CsRb2MnO4 [I-42m] / DFT (r2SCAN) / volume: 21.5 Å³ per atom
Ag2TiV2S6 [C2/m] / r2SCAN with spin–orbit coupling / orbital moments (spins along b, Ti): -0.004 μB / orbital moments (spins along b, V): -0.025 μB
Fr2MnF4 [I4/mmm] / r2SCAN+U / energy above hull: 0.0 meV/atom / density: 6.59 g/cm³ / formation energy with spin-orbit coupling: -2.947 eV/atom
Sc6SiSe5 [C2/m] / DFT (r2SCAN) / shear modulus: 51 GPa / Young's modulus: 127 GPa
TaMoO4 [I41md] / r2SCAN+U / electrons per atom (filled shells, Ta 5d): 2.4 / band centre from the valence band top (filled shells, Ta 5d): -5.83 eV / electrons per atom (filled shells, Mo 4d): 4.0 / band centre from the valence band top (filled shells, Mo 4d): -3.38 eV / electrons per atom (filled shells, O 2p): 4.9 / band centre from the valence band top (filled shells, O 2p): -5.08 eV
CuAgAl [P4/nmm] / DFT (r2SCAN) / formation energy: -0.06 eV per atom
BaSr2CaSb2O [I4mm], at 300 K / r2SCAN+rVV10 / lattice thermal conductivity: 2.2 W/(m K) / isotopically pure lattice thermal conductivity: 2.2 W/(m K) / lattice thermal conductivity in 100 nm grains: 1.6 W/(m K) / lattice thermal diffusivity: 1.7 mm²/s / isochoric heat capacity: 1.28 MJ/(m³ K) / heat capacity weighted anharmonic linewidth percent of frequency: 2.0
amorphous Al55La23Mg22 oxynitride with 7% N / r2SCAN+rVV10 (remark: a learned potential made the glass) / Cahill-Pohl minimum thermal conductivity at 300 K: 1.1 W/(m K) / Cahill-Pohl minimum thermal conductivity at high temperature: 1.3 W/(m K) / longitudinal speed of sound: 6.25 km/s / transverse speed of sound: 3.35 km/s
TlFeF3 [Cmmm] / r2SCAN+U / mean electron effective mass: 0.48 electron masses
ZrPd6Pt5 [Immm] / DFT (r2SCAN) / states at Fermi level with spin-orbit coupling: 1.06 per eV per atom
PbCdSnS3 [P3m1] / PET-OMat-S (machine-learned potential) / lowest optical phonon at the zone centre (negative if imaginary): 43.88 cm⁻¹
ordered Hg0.25Zn0.75Se [Pmn21] / r2SCAN+rVV10 / electron mass (along c): 0.099 m_e / electron mass (along a): 0.11 m_e / electron mass (along b): 0.12 m_e
Mg3Rh4B2 [P2/m], (100)-oriented surface / the study of adsorption in the RPA (on RPBE's orbitals and structures) / energy of CO on one atom less that at its best other site, in the RPA: -0.30 eV
YMoO4 [C2/c], (11-1) surface, ending in half a plane of O over Mo, from the bulk band edges / hybrid DFT (HSE06) / surface ionization energy: 6.85 eV
spinel CdAl2O4 [Fd-3m] / DFT (r2SCAN) / bulk modulus: 196 GPa
CdSnAs2 (100) with a RuP2 (101) overlayer / r2SCAN+rVV10 with HSE06 band edges / valence offset (film less substrate): -0.362 eV / conduction offset (film less substrate): 0.493 eV
Rh3Sb [Pm-3m] / DFT (r2SCAN) / root-mean-square Fermi velocity: 4.47 10⁵ m/s / plasma frequency along a: 3.58 eV / plasma frequency along b: 3.58 eV / plasma frequency along c: 3.58 eV
Cu3VO6 [P-1] / DFT (r2SCAN) / volume: 11.9 Å³ per atom
rhombohedral La2NiMnO6 [R-3], T/K = 300 / r2SCAN+U / frequency below which heat is carried in 100 nm grains (50%): 99 cm-1 / frequency below which heat is carried in 100 nm grains (90%): 362 cm-1
a-S36Sb33Te31 / r2SCAN+rVV10 (remark: a learned potential made the glass; this method failed its lab check; its conductivities tend to be low) / Allen-Feldman thermal conductivity at 300 K: 0.165 W/(m K) / thermal diffusivity at 300 K: 0.129 mm²/s
C8H6Br2CdN4 [Cmcm] / r2SCAN+rVV10 / gap slope with pressure: -91.8 meV/GPa / computed gap slope with log volume: 1.91 eV / computed least direct gap slope with log volume: 1.91 eV / hydrostatic bulk modulus: 20.8 GPa
Mg0.633Pt0.367S [Fm-3m], disordered solid solution / hybrid DFT (HSE06) (remark: The cell didn't keep the structure that is given, since its atoms moved up to 2.1 Å from their sites and it was strained by 6%, so its values are those of a distorted form) / computed band gap: 1.97 eV
Ga2Se5 [I4/m] / r2SCAN+rVV10 / vibrational free energy (50 K): 27 meV/atom / vibrational free energy (100 K): 22 meV/atom / vibrational free energy (200 K): 0.0 meV/atom / vibrational free energy (298 K): -33 meV/atom / vibrational free energy (600 K): -178 meV/atom / vibrational free energy (1000 K): -430 meV/atom
ordered Si0.375Ge0.625 [R3m], biaxially strained by +1.5% in the (0001) plane / GW (G0W0@r2SCAN) / computed band gap: 0.83 eV
Ba2In7Sn [P-4m2] / DFT (r2SCAN) / shear modulus: 16.0 GPa / Young's modulus: 42.4 GPa / Poisson ratio: 0.32 / density: 6.46 g/cm³ / hydrostatic bulk modulus: 39.8 GPa / universal anisotropy index: 1.7
Hf2TiC3 [P-3m1] / DFT (r2SCAN) (remark: without LO-TO splitting) / highest zone-center phonon frequency: 689 cm⁻¹
rhombohedral Bi2Te3 [R-3m], N on Te's site, site 6c at 0 0 0.21, in the growth that favours it most / r2SCAN+rVV10 with HSE06 band edges / formation energy with Fermi level at valence band top (charge +1): 4.19 eV / formation energy with Fermi level at valence band top (charge 0): 3.50 eV / formation energy with Fermi level at valence band top (charge -1): 3.50 eV
MnCo2Ge [Cmmm] / DFT (PBEsol) / volume: 11.5 Å³ per atom
Ca7Sn2Bi2 [R-3m] / DFT (r2SCAN) / volume: 35.6 Å³ per atom
IrTaO4 [I41md] / DFT (r2SCAN) / static dielectric constant: 23.1
SrCaRuO4 [I4mm] / DFT (r2SCAN) / Curie Weiss temperature: 311 K
Sr2ZnSbP [Cmc21], CB electrons / r2SCAN with spin–orbit coupling (remark: The undoped crystal's own electrons and holes change the coefficient by 10 μV/K or more up to 10¹⁹ per cm³ at 600 K and up to 10¹⁹ at 900 K, and the second set's often at heavier doping and lower temperature too. Those values, of which some even have their sign reversed, hang on the gap, and on giving electrons and holes the same relaxation time. r2SCAN usually makes a gap too narrow. HSE06 gives these bands a gap of 0.62 eV) / Seebeck coefficient at 900 K (doping 1e+18 per cm³): 72 μV/K / Seebeck coefficient at 900 K (doping 1e+19 per cm³): -124 μV/K / Seebeck coefficient at 900 K (doping 1e+20 per cm³): -202 μV/K / Seebeck coefficient at 900 K (doping 1e+21 per cm³): -57 μV/K